Simulation summary

PET-OMat-S (machine-learned potential) predicts that tetragonal Ag2TlFeS4 (space group I-4) has a volume of the unit cell of 378.0 Å³ and a number of atoms in the cell of 16. MACE-MPA-0 (machine-learned potential) gives CuAu-ordered InGaP2 a volume of the unit cell of 95.10 Å³ and a number of formula units Z of 1. LDA predicts that tetragonal BaSrRuSnO6 (space group I-4) has a volume of the unit cell (Z = 2) of 252.9 Å³. SevenNet-0 (machine-learned potential) predicts that tetragonal Pd4CuGaAs (space group P4/mmm) has a volume of the unit cell (Z = 1) of 108.2 Å³ and a volume per atom of 15.46 Å³.